Simulation summary

r2SCAN meta-GGA predicts that Sr2ZrTiO6 (Pmm2) has a unit cell volume of 133.0 Å³ and a number of formula units Z of 1.
DFT (PBEsol) predicts that LuN₄Sc₃ (P4̄3m) has a unit cell volume of 118.1 Å³, a number of formula units Z of 1 and a volume per atom of 14.76 Å³.
r2SCAN meta-GGA gives Mg₂NY (R3̄m) a unit cell volume (hexagonal axes, 12 atoms) of 229.5 Å³.
HSE06 hybrid DFT gives ytterbium niobate (I4₁/amd) a unit cell volume of 333.3 Å³ and a number of formula units Z of 4.